Calculated properties

compound, symmetry, functional, result
RbCuTe3, C2/c, GGA-PBEsol, volume of the unit cell 631.2 Å³; number of formula units Z 4
Sc3ZnN, R-3c, GGA-PBEsol, "volume of the unit cell (hexagonal axes, 30 atoms) 489.9 Å³"
SnSiO4, P21, r²SCAN+rVV10, volume of the unit cell (72 atoms) 870.5 Å³; volume per atom 12.09 Å³
Cd4SnO5, I4, GGA-PBEsol, volume of the unit cell 270.9 Å³; number of formula units Z 2; volume per atom 13.55 Å³
spinel ZnGa2O4, Fd-3m, r²SCANh, volume of the unit cell (56 atoms) 572.3 Å³
Y2PaRh2, C2/c, GGA-PBEsol, volume of the unit cell 458.6 Å³; number of formula units Z 4; volume per atom 22.93 Å³
GaAl2As2Sb, P3m1, GGA-PBE, volume of the unit cell 154.8 Å³; number of formula units Z 1
Hf1 O4 Sn1, P-3m1, rev-vdW-DF2, volume of the unit cell 165.1 Å³; number of atoms in the cell 12